Simulation summary

With DFT-PBE, we obtain for Rb2NiAs2 (space group Cmcm) a conventional cell volume (20 atoms) of 598.2 Å³.

Calculations on Li2Sn3O7 (space group C2) with r2SCAN+rVV10 yield a unit cell volume (Z = 4) of 548.2 Å³ and a volume per atom of 11.42 Å³.

Calculations on CrSb2 (space group Pnnm) with r2SCAN+rVV10 yield a unit cell volume of 138.4 Å³, a number of atoms in the cell of 6 and a volume per atom of 23.06 Å³.

With SevenNet-0 (machine-learned potential), we obtain for Hf₆C₅ (space group C2/m) a cell volume V (22 atoms) of 303.0 Å³ and a volume per atom of 13.77 Å³.

With DFT (r2SCAN), we obtain for TaKOCl₄ (space group C2/m) a volume of the unit cell of 345.9 Å³, a number of formula units Z of 2 and a volume per atom of 24.71 Å³.

Calculations on LaTb18Os35Si36 (space group C2) with DFT (r2SCAN) yield a volume of the conventional unit cell of 3044 Å³ and a number of atoms in the cell of 180.

Calculations on Ba₂RbI₄Cl (space group I4/mcm) with r2SCAN+rVV10 yield a cell volume of 1294 Å³, a number of atoms in the cell of 32 and a volume per atom of 40.43 Å³.

Calculations on Pt₈LaCaB₂ (space group P6/mmm) with DFT (r2SCAN) yield a conventional cell volume of 198.8 Å³ and a number of atoms in the cell of 12.